First-principles data

formula & space group & system & functional & constant-volume heat capacity at 298 K (r2SCAN, harmonic approximation) [J/(mol K)] \\
\hline
Li$_{2}$MnO$_{2}$ & P$\bar{3}$m1 & - & harmonic phonons (r²SCAN, with PBE+U's Born charges) & 94.0 \\
H$_{3}$HfNi & Cmcm & - & r²SCAN, harmonic, at constant volume & 59.0 \\
Ag$_{3}$Bi$_{2}$K$_{2}$Rb & R$\bar{3}$m & element: Rb & r²SCAN, harmonic, at constant volume & 196.8 \\
potassium hexafluorobismuthate(V) (KBiF6) & R-3 & - & r²SCAN, harmonic, at constant volume & 172.0 \\